Simulation summary

- NbTiNdO6 (P2_1/c): r2SCANh ε(0) 22 [experimental value: NbTiNdO6 (aeschynite, Pnma): static permittivity = 52 (ceramic, at microwave frequency)]
- 10H-SiC (P3m1): r2SCAN ε(0) 10 [experimental value: SiC (phase not stated): static permittivity = 10 (labelled high frequency)]
- V3Ca5O13 (P6_3/m): r2SCAN and HSE06 ε(0) 10
- ordered Cs0.2K0.8Cl (Immm): PBEsol ε(0) 6
- LaYTa2O8 (P2), +2.4% biaxial strain in the (001) plane, other dimensions held: PBEsol ε(0) 25
- PbMgSSe (P-6m2), ε_biax = +1.6% in the (0001) plane: PBEsol (remark: doubtful) ε(0) 38
- AgLaTe2 (P2_1/c): r2SCAN and r2SCAN+rVV10 ε(0) 19
- LiH2AsO4 (Pna2_1): r2SCAN ε(0) 5